Calculated properties

Formula; Space group; System; Method; Cleavage energy [J/m2]
2H-SnS2; #164; two-dimensional crystal, 2-layer slab; PBE+D3(BJ); 0.34
1T-HfS2; -; two-dimensional crystal, 2-layer slab; PBE+D3(BJ); 0.41
ordered AlTe0.5Se0.5; #160; two-dimensional crystal, 1 monolayer; DFT (LDA); 0.15
α-GeSe; #62; two-dimensional crystal, 1 monolayer; DFT (LDA); 0.43
Bi1 Sb1 Se2 Te1; #166; two-dimensional crystal, 2-layer slab; PBE+D3(BJ); 0.43
Bi5SbTe9; Cm; sheet, 1 layer; r²SCAN+D3(BJ); 0.31
S2 Ti1; #164; two-dimensional crystal, 2-layer slab; optB88-vdW; 0.48
Hf1 S1 Se1; #156; two-dimensional crystal, 1 monolayer; PET-OMAD-S+D3(BJ) (machine-learned potential); 0.68